Computed values

Task: estimate the hybrid DFT (HSE06) result for the rubidium thulium bismuth sulfide Rb3Tm2BiS6 [C2/m, no. 12] (remark: 4f levels left out).
Answer: theoretical minimum direct band gap 3.90 eV

Q: What does r2SCAN+rVV10 shifted to the HSE06 gap give for the potassium sodium indium chloride K2NaIn3Cl6 [C2/m, no. 12]?
A: The refractive index (589 nm, 19° from c) is 1.99, the index of refraction along b at a wavelength of 589 nm is 2.05 and the index of refraction at 589 nm along a principal axis tilted 36° from a is 2.08.

Q: What does DFT (r2SCAN) give for NbCuZnGa intermetallic [Pmmm, no. 47]?
A: The λ at the reflectance dip is 610 nm and the R at the reflectance dip is 39 %.

Q: What does r2SCAN+rVV10 with HSE06 band edges give for a S-on-Sb antisite in Al4 Cd1 S1 Sb4 [R3m, no. 160] (3a site (0, 0, 0.95), most favorable growth conditions for the defect) (remark: further charges may be stable)?
A: The defect formation enthalpy with the Fermi energy at midgap is 1.01 eV.

Q: What does DFT (r2SCAN) give for Sc2CoCu2 intermetallic [I4/mmm, no. 139]?
A: The rigidity modulus is 56.4 GPa, the Young's modulus is 144 GPa, the ν is 0.28, the crystallographic density Dx is 6.05 g/cm³, the modulus of hydrostatic compression is 107 GPa and the universal elastic anisotropy index is 0.24.

Q: What does DFT (r2SCAN) give for the barium scandium oxide Ba3Sc4O9 [R-3, no. 148]?
A: The average linear thermal expansion coefficient at room temperature is 10.4 ×10⁻⁶ K⁻¹, the mean coefficient of linear thermal expansion from 300 to 1000 K is 11.7 ×10⁻⁶ K⁻¹, the αL (full QHA, 300 K) is 11.0 ×10⁻⁶ K⁻¹, the average Gruneisen parameter at room temperature is 1.71, the thermal pressure slope αV·KT at room temperature is 4.0 MPa/K and the relative volume increase due to zero-point motion is 0.70 % of volume.

Task: estimate the r2SCAN+rVV10 shifted to the HSE06 gap result for C16H14N2O4 [P-1, no. 2].
Answer: n(0) 1.85, ion-clamped dielectric constant 3.44, refractive index at 589 nm 1.94, zero-frequency electronic birefringence Δn(0) 0.638, birefringence Δn at 589 nm 0.780 and νd 12

Task: estimate the DFT (r2SCAN) result for Mg3Ni2Sn intermetallic [Fd-3m, no. 227].
Answer: DOS at EF 0.48 per eV per atom

Task: estimate the DFT (PBEsol) result for ordered Ga0.25Al0.75As0.5P0.25Sb0.25 [Pm, no. 6] (-0.5% biaxial strain parallel to (001)).
Answer: lowest zone-centre optic mode frequency (negative when imaginary) 48.67 cm^-1

Q: What does r2SCAN+rVV10 give for the (111) surface of Ba2SrCaSe4 [P2/m] (ending in Ba2SrCaSe4 over Ba2SrCaSe4, from the bulk band edges)?
A: The surface ionization energy is 4.6 eV.

Task: estimate the DFT (r2SCAN) result for Ba3PbMn3O10 [Cmc21].
Answer: formation energy -2.4 eV per atom

Task: estimate the r2SCAN+rVV10 shifted to the HSE06 gap result for Br1 Cs1 H1 I1 [Pm, no. 6].
Answer: E_onset (direct absorption, α = 1/μm) 5.04 eV, theoretical optical absorption onset relative to Eg 0.09 eV, E_onset (direct absorption, α = 10/μm) 5.16 eV, coefficient of direct absorption for 589 nm light 0.00 per μm and ideal solar cell efficiency for a 0.5 μm thick absorber with direct absorption only 0.0 %